r2SCAN+SOC predicts that electrons in rock-salt SnSe [Fm-3m] (remark: The undoped crystal's own electrons and holes change the coefficient by 10 μV/K or more up to 10¹⁸ per cm³ at 300 K, up to 10¹⁹ at 600 K and up to 10²⁰ at 900 K, and the second set's often at heavier doping and lower temperature too. Those values hang on the gap, and on giving electrons and holes the same relaxation time. r2SCAN usually makes a gap too narrow. HSE06 gives these bands a gap of 0.20 eV) has a S (600 K, doping 1e+18 cm⁻³) of -44 uV/K, a S (600 K, doping 1e+19 cm⁻³) of -126 uV/K, a S (600 K, doping 1e+20 cm⁻³) of -165 uV/K and a S (600 K, doping 1e+21 cm⁻³) of -57 uV/K. HSE06+SOC gives holes in rock-salt RbF [Fm-3m] a S (600 K, doping 1e+18 cm⁻³) of 963 uV/K, a S (600 K, doping 1e+19 cm⁻³) of 764 uV/K, a S (600 K, doping 1e+20 cm⁻³) of 566 uV/K and a S (600 K, doping 1e+21 cm⁻³) of 368 uV/K. r2SCAN+SOC gives p-type carriers in O₆ScTeY [P3̄1c, no. 163] (remark: The holes are so heavy that they may hop rather than move in bands, which the calculation assumes) a S (600 K, doping 1e+18 cm⁻³) of 870 uV/K, a S (600 K, doping 1e+19 cm⁻³) of 671 uV/K, a S (600 K, doping 1e+20 cm⁻³) of 473 uV/K and a S (600 K, doping 1e+21 cm⁻³) of 275 uV/K. HSE06+SOC gives holes in orthorhombic AgTaO3 [Cmcm] a S (600 K, doping 1e+18 cm⁻³) of 839 uV/K, a S (600 K, doping 1e+19 cm⁻³) of 640 uV/K, a S (600 K, doping 1e+20 cm⁻³) of 444 uV/K and a S (600 K, doping 1e+21 cm⁻³) of 255 uV/K. HSE06+SOC gives holes in Ag2MgTiSe4 [I-4] a S (600 K, doping 1e+18 cm⁻³) of 714 uV/K, a S (600 K, doping 1e+19 cm⁻³) of 516 uV/K, a S (600 K, doping 1e+20 cm⁻³) of 321 uV/K and a S (600 K, doping 1e+21 cm⁻³) of 144 uV/K. r2SCAN+SOC predicts that negative charge carriers (e⁻) in Ba(OH)₂·3H₂O [Pnma, no. 62] has a S (600 K, doping 1e+18 cm⁻³) of -484 uV/K, a S (600 K, doping 1e+19 cm⁻³) of -289 uV/K and a S (600 K, doping 1e+20 cm⁻³) of -118 uV/K. hybrid DFT (HSE06) gives holes in Nd2Pt2O7 [Fd-3m] a S (600 K, doping 1e+18 cm⁻³) of 771 uV/K, a S (600 K, doping 1e+19 cm⁻³) of 572 uV/K, a S (600 K, doping 1e+20 cm⁻³) of 374 uV/K and a S (600 K, doping 1e+21 cm⁻³) of 178 uV/K. HSE06+SOC gives p-type carriers in Se₂Sn [Fd3̄m, no. 227] a S (600 K, doping 1e+18 cm⁻³) of 769 uV/K, a S (600 K, doping 1e+19 cm⁻³) of 574 uV/K, a S (600 K, doping 1e+20 cm⁻³) of 375 uV/K and a S (600 K, doping 1e+21 cm⁻³) of 177 uV/K. HSE06+SOC predicts that electrons in MgZnS2 [R3m] has a S (600 K, doping 1e+18 cm⁻³) of -393 uV/K, a S (600 K, doping 1e+19 cm⁻³) of -204 uV/K and a S (600 K, doping 1e+20 cm⁻³) of -66 uV/K. HSE06+SOC predicts that negative charge carriers (e⁻) in K₃O₈V₂Y [P3̄m1, no. 164] has a S (600 K, doping 1e+18 cm⁻³) of -709 uV/K, a S (600 K, doping 1e+19 cm⁻³) of -511 uV/K, a S (600 K, doping 1e+20 cm⁻³) of -316 uV/K and a S (600 K, doping 1e+21 cm⁻³) of -140 uV/K. r2SCAN+SOC gives negative charge carriers (e⁻) in MgO₅Te₂ [Pbcn, no. 60] a S (600 K, doping 1e+18 cm⁻³) of -655 uV/K, a S (600 K, doping 1e+19 cm⁻³) of -458 uV/K, a S (600 K, doping 1e+20 cm⁻³) of -266 uV/K and a S (600 K, doping 1e+21 cm⁻³) of -103 uV/K. r2SCAN+SOC gives electrons in Ba3Ga4O9 [P-1] a S (600 K, doping 1e+18 cm⁻³) of -462 uV/K, a S (600 K, doping 1e+19 cm⁻³) of -268 uV/K and a S (600 K, doping 1e+20 cm⁻³) of -103 uV/K.